We ran DFT-r2SCAN on La2Ir4CuSi3 [P-4m2] and found that its C11 is 238 GPa, its C12 is 149 GPa, its C13 is 135 GPa, its C33 is 241 GPa, its C44 is 62.5 GPa and its C66 is 72.2 GPa.
We ran r²SCAN+rVV10 on C7H14INaO6 [C2221] and found that its C11 is 26.6 GPa, its C12 is 13.0 GPa, its C13 is 10.0 GPa, its C22 is 24.7 GPa, its C23 is 12.7 GPa and its C33 is 11.6 GPa.